Compound	Space group	Case	Functional	Remark	Result
NNbTi	P4/nmm	at the lattice parameters of NbCrN	r2SCAN	-	density of states within about 0.2 eV of the Fermi level 0.740 states/eV per atom; elastic constant C11 494.7 GPa; elastic constant C12 282.2 GPa; elastic constant C13 333.7 GPa; elastic constant C44 134.0 GPa
C-type yttrium(III) oxide	-	complex of an Y vacancy and substitutional Si on the Y site	HSE06	-	net spin moment (charge -2) 0 μB
Ag2Hg2SnZr15	P42/m	-	r2SCAN+rVV10	-	volume 21 Å³/atom
Ba3NiO4	R3c	-	r2SCAN	-	density 6.01 g/cm³; energy above competing phases 38 meV/atom; cohesive energy 5.14 eV/atom
buckhornite (AuBiPb2S3Te2)	-	-	r2SCAN+rVV10	-	unscreened plasma energy of free electrons 2.23 eV; least unscreened plasma energy over polarisations 0.13 eV; lowest plasmon 0.58 eV; interband onset 0.74 eV; width of clear window above plasmon 0.16 eV; sunlight absorbed by an opaque piece 58 %
MgNi6Pr12	Im-3	-	r2SCAN	-	density 6.53 g/cm³; energy above competing phases -5 meV/atom; states at Fermi level 0.91 per eV per atom
Na3S3SeTa	R3m	-	HSE06	-	computed band gap 4.1 eV
AlNi3Pt4	I4/mmm	-	r2SCAN	-	permittivity at 633 nm (ε1) -9.9; permittivity at 633 nm (ε2) 24
AsLa2Si	Cmcm	-	r2SCAN+rVV10	-	resistivity times mean free path along worst axis 62.3 ×10⁻¹⁶ Ω m²
MoSb4V4	I4/m	121Sb nuclear gamma resonance (NGR) spectrum	r2SCAN	-	isomer shift against InSb (Sb) 0.20 mm/s; quadrupole coupling (Sb) 6.72 mm/s; field gradient Vzz (Sb) -15.3 ×10²¹ V/m²; field gradient's asymmetry (Sb) 0.25
HgMg2Se3	Cc	-	r2SCAN+rVV10 and r2SCAN	-	largest shear thickness coupling k2 3.7 %; largest clamped film e31f 0.31 C/m²; largest harvesting figure 1.1 GPa
O8Te2Zr	C2/c	-	r2SCAN	-	net moment 0.0 μB/atom
BaGeSiSrZn2	P3m1	-	PET-MAD-S 1.6 (machine-learned potential)	-	lowest optical phonon at the zone centre (negative if imaginary) 75.91 cm⁻¹
Ge2LaMnPd	I-4m2	-	r2SCAN	-	nearest neighbours (Ge–Ge) 2.54 Å; nearest neighbours (Mn–Ge) 2.56 Å; nearest neighbours (Pd–Ge) 2.56 Å; nearest neighbours (La–Ge) 3.28 Å
GdGe2O7Sc	C2	-	r2SCAN	-	energy above hull 3 meV/atom; cohesive energy 6.02 eV/atom; density 5.24 g/cm³
CsO6Te2	Fd-3m	-	r2SCAN	-	mean Bader basin volume (Cs) 35.9 Å³; mean Bader basin volume (Te) 9.5 Å³; mean Bader basin volume (O) 14.6 Å³
Bi2P2Ti3Zr	P3m1	ordering with P3m1 symmetry, 27% of pairs unlike	HSE06	-	density of states within about 0.4 eV of the Fermi level 0.355 states/eV per atom
Ba2BiO5Rb	Immm	-	r2SCAN	-	mean on site force constant (Rb) 24 N/m; mean on site force constant (Ba) 115 N/m; mean on site force constant (Bi) 429 N/m; mean on site force constant (O) 120 N/m
filled skutterudite Ge12LaPt4	-	-	r2SCAN	-	plasma frequency 3.57 eV; rms Fermi velocity 3.80 ×10⁵ m/s; resistivity times mean free path 17.3 ×10⁻¹⁶ Ω m²
CsLiO8Os2	C2/m	-	r2SCAN	-	electron density of states mass 6.1 m_e; effective density of conduction states at 300 K 3.8e+20 per cm³; distance to the next conduction band of its spin 0.07 eV; hole mass 32 m_e; hole density of states mass 13 m_e; effective density of valence states at 300 K 1.2e+21 per cm³
Ge3W5	P4/nmm	-	r2SCAN	-	density 15.39 g/cm³; energy above competing phases 89 meV/atom; cohesive energy 6.35 eV/atom; states at Fermi level 0.21 per eV per atom
Rh12Sc3Ta	P4/mmm	-	r2SCAN	-	permittivity at 633 nm (ε1) -14; permittivity at 633 nm (ε2) 24
Ag2F6Fe	C2/m	-	HSE06	-	computed gap of one spin 4.47 eV
I4/mcm CuAl2(110) on Fm-3m CaS(100)	-	-	r2SCAN+rVV10	this method failed a lab check: work of separation	work of separation 0.942 J/m²